Simulation summary

BaIn2Ge2 (Pnma) by r2SCAN => Ba 5p orbital occupancy per atom 6.0, Ba 5p-band center vs. EF (occupied states) -14.66 eV, In 5s orbital occupancy per atom 1.1, In 5s-band center vs. EF (occupied states) -6.34 eV, In 5p orbital occupancy per atom 2.0, In 5p-band center vs. EF (occupied states) -4.05 eV